Simulation summary

Q: What does Meep, on r2SCAN with the gap of HSE06 give for Pb₃CrO₆ (lead chromium oxide) (#2)?
A: The wire-grid ER (193 nm) is 40.6 dB and the transmittance of the wire-grid polarizer at 193 nm is 26 %.